## RuNa₃H₇ (space group #136)
r²SCAN results
depth of absorption at 30.4 nm by TDDFT: 40.6 nm
depth of absorption at 58.4 nm by TDDFT: 23.6 nm
reflectance at 30.4 nm by TDDFT: 0.13 %
reflectance at 58.4 nm by TDDFT: 2.15 %